We ran DFT (r2SCAN) on KNaReH9 [Pnma] and found that its 50 K vibrational entropy is 22 J/(mol K), its 100 K vibrational entropy is 60 J/(mol K), its 200 K vibrational entropy is 119 J/(mol K), its 298 K vibrational entropy is 166 J/(mol K), its 600 K vibrational entropy is 281 J/(mol K) and its 1000 K vibrational entropy is 396 J/(mol K).

We ran DFT (r2SCAN) on La2Ag3InAl4 [P-4m2] and found that its E_hull is 28 meV atom⁻¹, its E_coh per atom is 3.75 eV per atom, its N(E_F) is 0.38 per eV per atom, its γ_band is 9.1 mJ/(mol K²) and its D_calc is 6.26 g/cm3.

When Y6ZnBi2 [P-62m] is calculated with r2SCAN+rVV10, the E_hull is 0.0 meV atom⁻¹, the E_coh per atom is 4.29 eV per atom, the N(E_F) is 0.38 per eV per atom, the γ_band is 8.10 mJ/(mol K²), the D_calc is 6.57 g/cm3 and the spin-orbit-corrected formation energy per atom is -0.622 eV per atom.

We ran DFT (r2SCAN) on LaSc4Ga5 [P4/mmm] and found that its E_hull is 78 meV atom⁻¹, its E_coh per atom is 4.05 eV per atom, its N(E_F) is 0.42 per eV per atom, its γ_band is 9.9 mJ/(mol K²) and its D_calc is 5.51 g/cm3.

When LiN2 [R-3m] is calculated with r2SCAN, harmonic, the r2SCAN first phonon gap ω_top/ω_bottom (no gap = 1) is 3.8, the r2SCAN zero-point vibrational energy is 88.5 meV atom⁻¹ and the vibrational entropy S_vib at 298 K (r2SCAN) is 50.7 J/(mol K).

We ran PBEsol+DMFT on Co7Ag [P-6m2] (under uniaxial strain of +2.4% in the [11-20] direction) and found that its coefficient of the T-linear term in the electronic heat capacity is 176.48 mJ/(mol K²).

When beryllium aluminum silicate (Be3Al2Si6O18) [P6/mcc] is calculated with r2SCAN, quasi-harmonic to first order, at constant pressure, with the electrons' part, if any, the r2SCAN-calculated heat capacity Cp at 300 K is 429 J/(mol K). In the lab, Be3Al2Si6O18 (P6/mcc) shows a heat capacity of 417.8 J/(mol K) (beryl, 298.15 K).

When CoMn3N4 [Pm-3m] is calculated with r2SCAN, harmonic, at constant volume, the harmonic heat capacity C_V at 298 K (r2SCAN) is 162.4 J/(mol K).